First-principles data

## orthorhombic NbO6Pb2Sc (space group Amm2)
r2SCAN results
orientationally averaged effective hole mass (harmonic average): 0.622 m₀

## cubic CdMg3Te4 (space group P-43m)
r2SCAN results
orientationally averaged effective hole mass (harmonic average): 0.398 m₀
ΔH_mix relative to CdTe (F-43m) and MgTe (F-43m): 1.167 meV/atom

## tetragonal AlGaSb2 (space group I-42d)
PBEsol results
orientationally averaged effective hole mass (harmonic average): 0.104 m₀
shear modulus (VRH average): 29.94 GPa
isotropic Young's modulus in the Voigt–Reuss–Hill (VRH) scheme: 75.56 GPa
C11: 80.71 GPa
C12: 38.91 GPa

## rhombohedral CCaN2 (space group R-3m), at 2 GPa
r2SCAN results
orientationally averaged effective hole mass (harmonic average): 0.844 m₀

## tetragonal HfO5W (space group I4mm)
PBEsol results
remark: doubtful
orientationally averaged effective hole mass (harmonic average): 1.495 m₀

## tetragonal Ag2Br2ClIIn2 (space group P4mm)
r2SCAN results
orientationally averaged effective hole mass (harmonic average): 0.781 m₀

## rhombohedral AlGaN2 (space group R3m)
PBEsol+SOC results
orientationally averaged effective hole mass (harmonic average): 0.505 m₀

## trigonal Al2AsBP2 (space group P3m1)
rSCAN results
orientationally averaged effective hole mass (harmonic average): 0.289 m₀

## orthorhombic CaCdISb (space group Pmm2), at 1 GPa
GLLB-SC results
remark: doubtful
orientationally averaged effective hole mass (harmonic average): 2.106 m₀

## monoclinic Hg3Mg3SSe5 (space group Cm), +1.5% biaxial strain in the (001) plane
GLLB-SC results
orientationally averaged effective hole mass (harmonic average): 0.280 m₀

## rutile O2Sn (space group P4_2/mnm), +1.5% biaxial strain in the (001) plane
mBJ results
orientationally averaged effective hole mass (harmonic average): 1.776 m₀

## zinc-blende GeSi, +1% biaxial strain in the (001) plane, other dimensions held
BLYP results
orientationally averaged effective hole mass (harmonic average): 0.069 m₀
energy difference ΔE with respect to the unstrained lattice: 1.980 meV/atom
average in-plane normal stress (+ tensile, − compressive): 1.442 GPa

## LiF (space group Fm-3m), at 12 GPa
WC results
remark: doubtful
orientationally averaged effective hole mass (harmonic average): 2.219 m₀

## trigonal BGaNP (space group P3m1), -1.5% biaxial strain in the (0001) plane
revPBE results
orientationally averaged effective hole mass (harmonic average): 0.397 m₀

## cubic O4SiZr (space group F-43m)
PBEsol results
remark: doubtful
orientationally averaged effective hole mass (harmonic average): 2.071 m₀

## CaZn2P2 (space group P-3m1)
BLYP results
orientationally averaged effective hole mass (harmonic average): 0.221 m₀

## rhombohedral KNbO3, at 6 GPa
PBEsol results
remark: doubtful
orientationally averaged effective hole mass (harmonic average): 1.420 m₀

## HfTi3O8 (space group Pmmm)
TPSS results
orientationally averaged effective hole mass (harmonic average): 2.264 m₀

## cubic ClH3Li4 (space group Pm-3m)
r²SCAN+rVV10 results
remark: doubtful
orientationally averaged effective hole mass (harmonic average): 1.541 m₀

## tetragonal HgMg2SeTe2 (space group I-4m2)
PBEsol results
orientationally averaged effective hole mass (harmonic average): 0.228 m₀
shear modulus (VRH average): 13.27 GPa
isotropic Young's modulus in the Voigt–Reuss–Hill (VRH) scheme: 35.94 GPa
C11: 65.31 GPa
C12: 27.51 GPa

## rhombohedral InN2Y (space group R-3m)
r2SCAN results
orientationally averaged effective hole mass (harmonic average): 0.446 m₀

## monoclinic Ge2HfO8Ti (space group C2/m), -2% biaxial strain in the (010) plane
GLLB-SC results
orientationally averaged effective hole mass (harmonic average): 1.961 m₀

## orthorhombic Br5ClCs2Pb2 (space group Fmm2)
rev-vdW-DF2 results
orientationally averaged effective hole mass (harmonic average): 0.229 m₀

## tetragonal CdS2Zn (space group P-4m2), at 1 GPa
r2SCAN results
orientationally averaged effective hole mass (harmonic average): 0.373 m₀

## monoclinic LiNa2O6Rh3 (space group C2/m)
LDA results
remark: doubtful
orientationally averaged effective hole mass (harmonic average): 4.726 m₀

## Li2CAs2 (space group I4/mmm)
PBEsol results
remark: doubtful
orientationally averaged effective hole mass (harmonic average): 0.204 m₀

## orthorhombic MgNa2Se2 (space group Ibam)
LAK results
remark: doubtful
orientationally averaged effective hole mass (harmonic average): 0.724 m₀

## beta-cristobalite O2Si (space group I-42d)
mBJ results
remark: doubtful
orientationally averaged effective hole mass (harmonic average): 3.810 m₀

## monoclinic ZrO2 (space group P21/c), at 12 GPa
PBE results
orientationally averaged effective hole mass (harmonic average): 2.090 m₀

## c-BN
RPBE results
orientationally averaged effective hole mass (harmonic average): 0.534 m₀

## monoclinic Ge3O8Si (space group C2/m)
PBE results
orientationally averaged effective hole mass (harmonic average): 1.335 m₀

## trigonal Al3As2P (space group P3m1), +1% biaxial strain in the (10-10) plane
r2SCAN results
orientationally averaged effective hole mass (harmonic average): 0.307 m₀